Calculated properties

Zr₃Zn₃C (zirconium zinc carbide) in #227, neutral Zn monovacancy, site 32e at 0.2 0.2 0.2, Zn-rich; r2SCAN; defect formation energy (no ionic relaxation): 2.26 eV